Hg7SnAs4I6 (P213), (100) surface by r²SCAN+rVV10 -> surface ionisation energy 5.85 eV
SrMnO(BO3) (Pnma), (100) surface, ending in O over B, from the bulk band edges by r²SCAN+U -> surface ionisation energy 5.67 eV
ZnBe₃O₄ (I4̄2m, #121), (103) surface, outermost layer a half-occupied layer of Zn, subsurface O, from the bulk band edges by HSE06 -> surface ionisation energy 7.28 eV
Ag2Te4O11 (P-1), (001) surface, ending in half a plane of Te over Ag, from the bulk band edges by HSE06 -> surface ionisation energy 6.63 eV